Simulation summary

| Crystal | Symmetry | System | Method | Remark | Result | lab value |
|---|---|---|---|---|---|---|
| ScLiGa2 | R-3m | - | MS-PBEl | - | volume 17.8 A^3/atom | - |
| BaSrCdTeO6 | Cm | - | mBEEF | - | ΔH_f -2.21 eV/atom | - |
| LaAc3N4 | Cmmm | - | r²SCAN | - | EFG tensor eigenvalue V_zz for La 1.60 ×10²¹ V/m²; quadrupole asymmetry parameter for lanthanum 0.34; La quadrupolar coupling constant C_Q (absolute value) 7.97 MHz; highest nuclear quadrupole resonance frequency of lanthanum 1.69 MHz | - |
| In6AlAs6Sb | R3m | - | SevenNet-l3i5 (machine-learned potential) | - | volume 29.7 A^3/atom | - |
| CuSnF6 | P-1 | -4.5% uniaxial strain along [010], other dimensions held | PBEsol | - | magnetic moment 0.12 μ_B/atom | - |
| RbTlAgF6 | C2 | - | r²SCAN | - | Ag–F nearest-neighbor distance 2.11 Å; Tl–F nearest-neighbor distance 2.11 Å; Rb–F nearest-neighbor distance 2.81 Å | - |
| K2WCl6 | C2/m | - | r²SCAN+U+rVV10 | - | average net Bader charge per K atom 0.88 e; average net Bader charge per W atom 2.13 e; average net Bader charge per Cl atom -0.65 e | - |
| (100) Cs3Li2GeAsP2 surface | Cmcm | - | r²SCAN+rVV10 | - | surface electron affinity E_ea calculated with a semilocal XC functional 1.84 eV; surface IE (semilocal DFT) 2.99 eV | - |
| GdPSe3S | P-1 | - | r²SCAN+rVV10 | - | EFG tensor eigenvalue V_zz for Gd -8.14 ×10²¹ V/m²; quadrupole asymmetry parameter for gadolinium 0.46; Gd quadrupolar coupling constant C_Q (absolute value) 250 MHz; highest nuclear quadrupole resonance frequency of gadolinium 129 MHz; EFG tensor eigenvalue V_zz for P -1.75 ×10²¹ V/m²; quadrupole asymmetry parameter for phosphorus 0.37 | - |
| Cs4CdZnSn2 | C2/m | - | r²SCAN | - | average electron effective mass 0.65 m_e | - |
| Ba4BiScTi4O15 | Cmmm | - | r²SCAN | - | energy above the ground-state hull 55 meV/atom; E_coh per atom 6.22 eV/atom; mass density 6.39 g/cm^3; ΔH_f (incl. SOC) -3.166 eV/atom | - |
| C20H14Cl2N2 | P-1 | - | r²SCAN+rVV10 | - | per-atom electron population of the occupied Cl(3p) states 5.1; band center ε_3p − E_VBM of occupied Cl states -3.18 eV | - |
| C18H12CuKN2O2 | P-1 | - | r²SCAN+rVV10 shifted to the HSE06 gap | - | refractive index extrapolated to infinite wavelength 1.98; ε_inf 3.92; real refractive index (589 nm) 2.25; zero-frequency electronic birefringence Δn(0) 0.394; Δn(589 nm) 0.824; direct-transition absorption onset at α = 1 × 10⁴ cm⁻¹ 2.33 eV | - |
| diamond cubic Si | Fd-3m | Au(Si)–Ge(Si) pair | HSE06 | - | donor level (0/1+) above E_v 0.24 eV; donor level (0/1+) below E_c 0.90 eV; acceptor level (1−/0) above E_v 0.72 eV; acceptor level (1−/0) below E_c 0.43 eV | - |
| Ba5Ru2O9Br2 | P63/mmc | - | r²SCAN | - | Br quadrupolar coupling constant C_Q (absolute value) 0.298 MHz; highest nuclear quadrupole resonance frequency of bromine 0.151 MHz | - |
| MgZrN2 | R-3m | pressurized to 10 GPa | r²SCAN | - | volume 10.9 A^3/atom | - |
| cubic SrN2O6(111)/hexagonal molybdenum disulfide (0001) heterostructure | - | - | r²SCAN+rVV10 with HSE06 band edges | - | VBO (SrN2O6 − MoS2) -4.04 eV; CBO (SrN2O6 − MoS2) 0.296 eV | - |
| Tl3Tm2YS6 | C2/m | - | r²SCAN+rVV10 | - | Tm–S nearest-neighbor distance 2.70 Å; Y–S nearest-neighbor distance 2.74 Å; Tl–S nearest-neighbor distance 3.19 Å | - |
| RbTl2YI6 | R3 | - | r²SCAN+rVV10 | - | average net Bader charge per Rb atom 0.83 e; average net Bader charge per Tl atom 0.62 e; average net Bader charge per Y atom 1.99 e; average net Bader charge per I atom -0.68 e | - |
| Fr2VBr6 | I4/mmm | - | HSE06 | - | theoretical minimum direct energy gap 1.70 eV; theoretical E_gap with SO coupling 1.60 eV | - |
| 3R-NbSe2 | - | uniaxially strained by -0.5% along [11-20] | r²SCAN+D3(BJ) | - | a 3.458 Å; lattice constant c 19.16 Å; mass density 6.317 g/cm^3; average distance from each atom to its closest neighbor 2.595 Å; minimum distance from Se to its nearest neighbors 2.593 Å; maximum distance from Se to its first-shell neighbors 2.602 Å | unstrained NbSe2 (3R, R3m): a = 3.45, c = 18.88 Å (phase reported at Nb excess x about 0.11); unstrained NbSe2 (4H): density 6.46 g/cm³ |
| rhombohedral YOF | R-3m | C on O's site | HSE06 | further charges may be stable | double acceptor level (2−/1−) above E_v 4.28 eV; double acceptor level (2−/1−) below E_c 2.36 eV | - |
| Co2Pt2Cu | Imm2 | - | BLYP | - | density of states within about 0.2 eV of the Fermi energy 1.059 states/eV per atom; degree of spin polarisation around E_F -65.71 %; maximum local spin moment 1.778 μ_B | - |
| Ni2CuIn | I4/mmm | - | r²SCAN | - | mass density 9.514 g/cm^3; average distance from each atom to its closest neighbor 2.591 Å; a 3.870 Å; lattice constant c 6.893 Å; mean distance d_avg of the 12 nearest atoms from the Ni site 2.640 Å | - |